Computed values

## (112)-oriented Ca2PdPt3Ge4 surface (space group P-4m2), terminated by PtGe over Ca2PdPtGe2
DFT-r2SCAN results
specific surface energy: 0.91 J/m2

## NiCu2Zn (space group C2/m)
DFT-r2SCAN results
Re(ε) at 633 nm: -9.2
imaginary permittivity ε″ at 633 nm: 16

## Np2Pd2In (space group P4/mbm)
DFT-r2SCAN results
N(E_F) with SOC: 0.61 per eV per atom

## La3Al2Ga2 (space group Immm)
DFT-r2SCAN results
incompressibility: 53 GPa

## Ca2Pt4InGa3 (space group P-4m2)
DFT-r2SCAN results
N(E_F) with SOC: 0.41 per eV per atom

## BaCaSiO4 (space group P21/m)
r²SCAN shifted to the HSE06 gap results
RI (long-wavelength limit): 1.72
ε_∞: 2.97
real refractive index (589 nm): 1.74
birefringence in the long-wavelength limit: 0.037
birefringence Δn at 589 nm: 0.039
reciprocal dispersive power: 56

## Mg3CdTe4 (space group P-43m)
r²SCAN+rVV10 results
incompressibility: 40 GPa

## AlPSe3 (space group C2/m), neutral Se_P center, calculated in a cell of 30 atoms
DD-r²SCANH results
total spin magnetic moment of the cell: 1 μB
largest on-site spin moment: 0.247 μB